First-principles data

DFT-PBEsol gives Tl2PdHgI6 [C2/m] a unit-cell volume (20 atoms) of 739.4 Å³ and a volume per atom of 36.97 Å³.
DFT-r2SCAN predicts that Hg4ZnSe2Te3 [R3m] has a unit-cell volume (hexagonal axes) of 952.2 Å³ and a number of formula units Z of 3.
BEEF-vdW predicts that cryolite-type K3YF6 [P2_1/c] has a unit-cell volume of 400.6 Å³, a number of formula units Z of 2 and a volume per atom of 20.03 Å³.
PET-MAD-S 1.6 (machine-learned potential) predicts that Pb2MgSe2Te [I4/mmm] has a unit-cell volume of 341.6 Å³ and a number of atoms in the cell of 12.
DFT (LDA) predicts that MgAgPtZn [F-43m] has a unit-cell volume of 236.7 Å³ and a number of formula units Z of 4.
DFT-r2SCAN gives Ba2Au3Al5 [Ibam] a unit-cell volume of 914.4 Å³ and a number of atoms in the cell of 40.
DFT-PBEsol gives BaNi2V2O8 [R-3] a unit-cell volume (hexagonal axes, 39 atoms) of 477.8 Å³.
r²SCAN+rVV10 predicts that Rb2TlBi3 [P-3m1] has a unit-cell volume of 493.1 Å³, a number of formula units Z of 2 and a volume per atom of 41.09 Å³.